{"compound": "Mn2Na2O3", "space_group": "No. 96", "method": "r2SCAN+U and HSE06", "maximum longitudinal piezoelectric coefficient e33* [C/m²]": 0.00, "longitudinal d_max [pC/N]": 0.0, "maximum shear piezoelectric coefficient d [pC/N]": 0.4, "absolute hydrostatic piezoelectric constant dh [pC/N]": 0.0, "maximum longitudinal piezoelectric voltage coefficient [mV m/N]": 0.0, "max. coupling kt² [%]": 0.0}
{"compound": "AsCaLaSe", "space_group": "No. 160", "method": "r2SCAN+rVV10 and r2SCAN", "maximum longitudinal piezoelectric coefficient e33* [C/m²]": 0.11, "longitudinal d_max [pC/N]": 1.1, "maximum shear piezoelectric coefficient d [pC/N]": 2.4, "absolute hydrostatic piezoelectric constant dh [pC/N]": 0.5, "maximum longitudinal piezoelectric voltage coefficient [mV m/N]": 6.8, "max. coupling kt² [%]": 0.1}
{"compound": "MgSe3Zn2", "space_group": "No. 9", "method": "r2SCAN", "maximum longitudinal piezoelectric coefficient e33* [C/m²]": 0.11, "longitudinal d_max [pC/N]": 1.6, "maximum shear piezoelectric coefficient d [pC/N]": 2.8, "absolute hydrostatic piezoelectric constant dh [pC/N]": 0.0, "maximum longitudinal piezoelectric voltage coefficient [mV m/N]": 20.5, "max. coupling kt² [%]": 0.1}
{"compound": "Ir2P2Sr", "space_group": "No. 154", "method": "r2SCAN", "maximum longitudinal piezoelectric coefficient e33* [C/m²]": 0.99, "longitudinal d_max [pC/N]": 13.0, "maximum shear piezoelectric coefficient d [pC/N]": 27.1, "absolute hydrostatic piezoelectric constant dh [pC/N]": 0.0, "maximum longitudinal piezoelectric voltage coefficient [mV m/N]": 32.6, "max. coupling kt² [%]": 1.3}